DFT results

| Compound | Symmetry | Functional | Result |
|---|---|---|---|
| MoW2N3 | Amm2 | PBEsol | unit cell volume 120.6 Å³; number of atoms in the cell 12 |
| β-FeSe | P4/nmm | r2SCAN+rVV10 | volume of the unit cell (4 atoms) 84.04 Å³ |
| Pt5CoFe4 | P4/mmm | PBEsol | unit cell volume 133.3 Å³; number of formula units Z 1 |
| Dy2Fe14Al3 | R-3m | r2SCAN | cell volume V (hexagonal axes) 803.1 Å³; number of formula units Z 3 |
| VWB2 | I41md | r2SCAN | conventional cell volume (Z = 4) 154.4 Å³ |
| B2 MgSc | - | rVV10 | unit cell volume (Z = 1) 45.83 Å³ |
| YPrO2 | R-3m | HISS | volume of the conventional unit cell (hexagonal axes, Z = 3) 239.5 Å³; volume per atom 19.95 Å³ |
| Pd3VSe4 | P-43m | optB88-vdW | unit cell volume 204.1 Å³; number of atoms in the cell 8 |